{"compound": "O₆₀Al₄₀ glass", "system": "carbon interstitial defect, mean over sites", "method": "HSE06", "remark": "this method missed its lab check; a learned potential made the glass; only 1 of 6 sites gave a value", "vertical defect level above Ev, charge state +2 to +3 [eV]": -1.38, "Ec − E_vert(+2→+3) [eV]": 6.81}
{"compound": "N₅₇.₁₄Si₄₂.₈₆ glass", "system": "zinc interstitial defect, mean over sites", "method": "HSE06", "remark": "this method missed its lab check in oxides; a learned potential made the glass", "vertical defect level above Ev, charge state +1 to +2 [eV]": 0.76, "Ec − E_vert(+1→+2) [eV]": 3.42, "vertical defect level above Ev, charge state +1 to 0 [eV]": 3.21, "Ec − E_vert(+1→0) [eV]": 0.97, "vertical defect level above Ev, charge state 0 to +1 [eV]": 0.67, "Ec − E_vert(0→+1) [eV]": 3.54}
{"compound": "amorphous GeO2", "system": "W on Ge's site, mean over sites", "method": "HSE06", "remark": "this method missed its lab check; a learned potential made the glass; often inside a band", "vertical defect level above Ev, charge state +1 to 0 [eV]": 5.30}
{"compound": "Si₄₀N₄₀O₂₀ glass", "system": "zirconium-for-silicon substitution, mean over sites", "method": "HSE06", "remark": "this method missed its lab check in oxides; a learned potential made the glass; often inside a band", "vertical defect level above Ev, charge state 0 to -1 [eV]": 4.87, "Ec − E_vert(0→-1) [eV]": -0.17}
{"compound": "amorphous HfSiO4", "system": "S on Hf's site, mean over sites", "method": "HSE06", "remark": "this method missed its lab check; a learned potential made the glass", "vertical defect level above Ev, charge state +1 to 0 [eV]": 3.57, "Ec − E_vert(+1→0) [eV]": 2.36, "vertical defect level above Ev, charge state -1 to 0 [eV]": 0.93, "Ec − E_vert(-1→0) [eV]": 5.01}
{"compound": "amorphous HfO2", "system": "interstitial C, mean over sites", "method": "HSE06", "remark": "this method missed its lab check; a learned potential made the glass", "vertical defect level above Ev, charge state -3 to -2 [eV]": 2.07, "Ec − E_vert(-3→-2) [eV]": 3.54, "vertical defect level above Ev, charge state -3 to -4 [eV]": 4.86, "Ec − E_vert(-3→-4) [eV]": 0.75, "vertical defect level above Ev, charge state -4 to -3 [eV]": 2.54, "Ec − E_vert(-4→-3) [eV]": 3.08}
{"compound": "a-O-In-Ga-Zn (14.3 at.% In, 14.3 at.% Ga and 14.3 at.% Zn, balance O)", "system": "substitutional tellurium impurity at the gallium site, mean value for the sites sampled", "method": "HSE06", "remark": "this method missed its lab check; a learned potential made the glass", "vertical defect level above Ev, charge state +2 to +1 [eV]": 2.32, "Ec − E_vert(+2→+1) [eV]": 0.37}